First-principles data

With r2SCAN+rVV10, we obtain for SrF<sub>2</sub>(111) on cubic CdS(111)B, lattice match 3 an ideal work of separation (W<sub>sep</sub>) of 0.605 J m⁻², a smallest cross-interface atomic separation of 2.49 Å and a dipole-induced potential shift at the interface of -0.605 eV.

With DFT-r2SCAN, we obtain for tetragonal Ca<sub>2</sub>RhZn<sub>3</sub>Ge<sub>4</sub> (P-4m2) a resistivity–mean free path product along the worst axis of 23.7 ×10⁻¹⁶ Ω m².

Calculations on the (10-14) rhombohedral CsMg(BF<sub>4</sub>)<sub>3</sub> surface (R-3) with DFT-r2SCAN yield a surface energy per unit area of 0.30 J m⁻².

Calculations on ScNiAl5 (P4/mmm) with DFT-r2SCAN yield a 11 component of the elastic stiffness tensor in Voigt notation of 235 GPa, a 12 component of the elastic stiffness tensor in Voigt notation of 27.0 GPa, a 13 component of the elastic stiffness tensor in Voigt notation of 51.8 GPa, a 33 component of the elastic stiffness tensor in Voigt notation of 222 GPa, a 44 component of the elastic stiffness tensor in Voigt notation of 65.7 GPa and a 66 component of the elastic stiffness tensor in Voigt notation of 72.2 GPa.

Calculations on monoclinic Sc<sub>3</sub>Se<sub>2</sub>S<sub>2</sub> (C2/m) with DFT-r2SCAN yield a theoretical density of 3.98 g cm⁻³, a formation energy with respect to competing phases of 3 meV/atom, an E<sub>coh</sub> of 5.39 eV atom⁻¹ and a total density of states (TDOS) at E<sub>F</sub> of 0.29 per eV per atom.

With DFT-r2SCAN, we obtain for monoclinic La<sub>3</sub>Si<sub>2</sub>O<sub>8</sub>F (C2/c) an energy above the convex hull of 0.0 meV/atom, an E<sub>coh</sub> of 6.83 eV atom⁻¹ and a theoretical density of 5.19 g cm⁻³.

Calculations on carbon at an interstitial site in monoclinic Al<sub>7</sub>BN<sub>8</sub> (Cm) with DD-RSH-CAM yield a (-1/-2) level relative to the valence band maximum of 4.42 eV and a (-1/-2) level's depth below the conduction band minimum of 1.54 eV.

Calculations on cubic RhZn (Pm-3m) with DFT-r2SCAN yield a λ<sub>ep</sub> of 0.207 and an electron MFP at 300 K of 17.68 nm.